crystal; symmetry; theory; energy to release solid Zn [eV per Zn atom]; first-stage gravimetric zinc release capacity [%]
Zn3AgRh2; Cmmm; DFT-r2SCAN; 0.35; 4.3